Simulation summary

1. monoclinic GaRuCa4 [No. 15]: DFT (r2SCAN) colour CIELAB (L*) 78, colour CIELAB (a*) 2, colour CIELAB (b*) 2, colour CIELAB (C*) 3